DFT results

crystal	space group	system	theory	remark	result
ReCeH9	P63/mmc, no. 194	-	r²SCAN	-	mean Bader charge (Ce) 1.82 e; mean Bader charge (Re) 1.19 e; mean Bader charge (H) -0.33 e
LuYO3	Pnma, no. 62	+4.5% biaxial strain in the (001) plane	r²SCAN	without LO-TO splitting	highest zone-center phonon 622 cm⁻¹
Ba2CaNAs	P4/mmm	-	PET-OMat-S (machine-learned potential)	-	bulk modulus 44 GPa
L12 TmIn3(100)/cubic C(100) contact	-	-	r2SCAN+rVV10 with HSE06 band edges	this method failed a lab check: a barrier's change between two metals on one substrate; 4f levels left out	electron barrier 4.44 eV; hole barrier 0.870 eV
Y2BaSi3O10	P21/m, no. 11	at 300 K	r²SCAN	-	lattice thermal conductivity 3.1 W/(m K); isotopically pure lattice thermal conductivity 3.1 W/(m K); lattice thermal conductivity in 100 nm grains 2.3 W/(m K); lattice thermal diffusivity 1.5 mm²/s; isochoric heat capacity 2.10 MJ/(m³ K); heat capacity weighted anharmonic linewidth percent of frequency 1.8
amorphous cobalt-titanium-silicon-boron alloy (74 at.% Co, 5 at.% Ti, 7 at.% Si and 14 at.% B)	-	-	r²SCAN	a learned potential made the glass	density 7.94 g/cm³
a-Hf17.7Al6.4Nb5.7Zr3.7O66.6	-	-	r2SCAN+rVV10	a learned potential made the glass	density 7.20 g/cm³
AlCoTi	I4mm, no. 107	-	PBEsol	-	elastic constant C13 127.5 GPa; elastic constant C33 195.9 GPa; elastic constant C44 99.04 GPa; Drude plasma energy (mean over directions) 3.462 eV; Drude plasma energy (in the basal plane) 3.319 eV; Drude plasma energy (along c) 3.733 eV
ScNa3Si2O7	Pnma, no. 62	-	r²SCAN	-	nearest neighbours (Si–O) 1.61 Å; nearest neighbours (Sc–O) 2.06 Å; nearest neighbours (Na–O) 2.33 Å
TaFeLiS3	P3m1, no. 156	-	r2SCAN+rVV10	-	density 5.78 g/cm³; cohesive energy 5.10 eV/atom
Al4CuPtSc2	Amm2, no. 38	-	r²SCAN	-	bulk modulus 116 GPa
Sr2CaP4	Fdd2	-	r2SCAN+rVV10	-	isochoric specific heat at 298 K 0.472 J/(g K)
orthorhombic Y3TaO7(100) on orthorhombic GeS(001)	-	-	r2SCAN+rVV10 with HSE06 band edges	-	valence offset (film less substrate) -3.13 eV; conduction offset (film less substrate) 0.25 eV
WNbO5	C2/c, no. 15	-	Meep, on r2SCAN+U with the gap of HSE06	-	wire-grid extinction ratio at 365 nm 16.0 dB; wire-grid transmittance at 365 nm 74 %
GaIn3Zn2Mg12	P-6, no. 174	+3% biaxial strain in the (10-10) plane, other dimensions held	rMS-RPBEl	-	density of states within about 0.4 eV of the Fermi level 0.402 states/eV per atom
Zn3CdMg2O6	P3m1, no. 156	-0.8% biaxial strain in the (10-10) plane	r²SCAN	-	lowest optical phonon at the zone centre (negative if imaginary) 65.79 cm⁻¹; mean electronic relative permittivity 4.237; long-wavelength refractive index (mean over directions) 2.058
Mn2MoO6	Cm	-	r2SCAN+U	-	volume 13.5 Å³ per atom
Al3CoMg3Si2	P-62m, no. 189	-	r²SCAN	-	electrons per atom (filled shells, Co 3d) 8.2; band centre from the Fermi level (filled shells, Co 3d) -1.44 eV; electrons per atom (filled shells, Al 3p) 2.5; band centre from the Fermi level (filled shells, Al 3p) -3.79 eV; electrons per atom (filled shells, Si 3p) 3.6; band centre from the Fermi level (filled shells, Si 3p) -2.95 eV
Zn4Ni9Sr	I4/mcm, no. 140	-	r²SCAN	-	mean Bader charge (Sr) 1.40 e; mean Bader charge (Ni) -0.23 e; mean Bader charge (Zn) 0.17 e
Ru5Pt4	I4/mmm	+3% uniaxial strain along [110]	r²SCAN	-	volume 14.4 Å³ per atom
PbAlZn4Y4	P4/m, no. 83	-	HSE06	-	computed band gap 0.00 eV
Sr2NH (strontium nitride hydride)	Fd-3m, no. 227	-	r²SCAN	-	quadrupole coupling size (N) 0.346 MHz; highest NQR line (N) 0.260 MHz; field gradient Vzz (H) -0.015 ×10²¹ V/m²; field gradient's asymmetry (H) 0.00; quadrupole coupling size (H) 0.0010 MHz; highest NQR line (H) 0.0008 MHz
WY3B7	Cmcm, no. 63	-	r²SCAN	-	plasma frequency 1.47 eV; rms Fermi velocity 2.90 ×10⁵ m/s; resistivity times mean free path 72.2 ×10⁻¹⁶ Ω m²; lowest plasma frequency 1.32 eV; highest plasma frequency 1.71 eV; resistivity times mean free path along best axis 54.6 ×10⁻¹⁶ Ω m²
BaCa2Sc4O9	R-3m	-	mBEEF	-	hole mass (harmonic mean over directions) 1.455 m_e